formula & symmetry & functional & remark & result \\
\hline
Fe2O(PO4) & C2/c & PBEsol+DMFT at 600 K with no U on the anions & with a gap that is probably too wide & photon energy at which an insulator's absorption reaches 5 per μm by DMFT 4.2 eV; absorption coefficient at 633 nm by DMFT 0.0 per μm; reflectance at 633 nm by DMFT 8 %; solar absorptance of an insulator's 200 nm film by DMFT 1 % \\
CrDyTeO$_6$ & P$\bar{3}$1c & r²SCAN+DMFT at 600 K with no U on the anions & 4f levels left out & photon energy at which an insulator's absorption reaches 5 per μm by DMFT 3.7 eV; solar absorptance of an insulator's 200 nm film by DMFT 11 %; absorption coefficient at 633 nm by DMFT 0.0 per μm; reflectance at 633 nm by DMFT 14 %; gap of the paramagnet in DMFT's optics 2.3 eV \\
Ca2VO4 & Pbam & r²SCAN+DMFT at 600 K with no U on the anions & - & photon energy at which an insulator's absorption reaches 5 per μm by DMFT 3.3 eV; solar absorptance of an insulator's 200 nm film by DMFT 12 %; absorption coefficient at 633 nm by DMFT 1.7 per μm; reflectance at 633 nm by DMFT 15 % \\